Simulation summary

We ran r2SCAN+rVV10 on C30H20Cu4N2O16 (P-1, No. 2) and found that its Vzz(N) is -5.80 ×10²¹ V/m², its asymmetry parameter of the electric field gradient at N is 0.18, its magnitude of CQ(N) is 2.87 MHz and its maximum nitrogen nuclear quadrupole resonance (NQR) frequency is 2.28 MHz.
When NbGe2 on Si(111) is calculated with r2SCAN with HSE06 band edges, the electron Schottky barrier is 0.53 eV and the hole Schottky barrier is 0.59 eV.
We ran r2SCAN+U on CsCrV2O7 (P2/c, No. 13) and found that its stiffness matrix element C44 is 63.2 GPa, its stiffness matrix element C55 is 25.9 GPa, its stiffness matrix element C66 is 40.9 GPa, its stiffness matrix element C15 is -4.5 GPa, its stiffness matrix element C25 is -11.8 GPa and its stiffness matrix element C35 is -20.2 GPa.
We ran HSE06 on Ti3NTe (Cmcm, No. 63) and found that its max abs(m) in Ti atomic spheres is 0.18 μ_B.
When RhAsSe (P213, No. 198) is calculated with r2SCAN+rVV10, the formation energy is -0.68 eV atom⁻¹.
When C2H6Cl4STe (P21/c, No. 14) is calculated with r2SCAN+rVV10, the electron effective mass along c is 0.49 m_0, the effective electron mass in the b direction is 1.2 m_0 and the effective electron mass along a* is 7.5 m_0.
We ran r2SCAN+rVV10 on Ag3SiTe4 (I-42m, No. 121) and found that its bulk modulus B is 50 GPa.
We ran r2SCAN on Al3O3N (R-3m) and found that its stiffness matrix element C11 is 461 GPa, its stiffness matrix element C12 is 141 GPa, its stiffness matrix element C13 is 96.9 GPa, its stiffness matrix element C33 is 516 GPa, its stiffness matrix element C44 is 137 GPa and its stiffness matrix element C14 is 52.5 GPa.